- cubic Ca₂AlTaO₆ (Fm-3m): G0W0+BSE binding energy E_bind of the lowest momentum-direct exciton 0.860 eV, refractive index at 589 nm including excitonic effects 2.022
- tetragonal LaVO₄ (I4₁/amd), biaxial ε_∥ = +2.25%, (001) plane: HSE06+BSE (remark: doubtful) binding energy E_bind of the lowest momentum-direct exciton 1.181 eV, spectral position of the lowest-energy bright exciton 4.047 eV, refractive index at 589 nm including excitonic effects 2.081
- monoclinic SiH₃F (P2₁/c): HSE06+BSE binding energy E_bind of the lowest momentum-direct exciton 2.470 eV, spectral position of the lowest-energy bright exciton 5.282 eV, refractive index at 589 nm including excitonic effects 1.596
- PbCO3 (Pmmn), at 8 GPa: HSE06+BSE binding energy E_bind of the lowest momentum-direct exciton 0.719 eV, refractive index at 589 nm including excitonic effects 2.309; vs experimental value: PbCO3 (cerussite, Pnma) at ambient pressure: refractive index = 2.08 (at 589 nm, single value)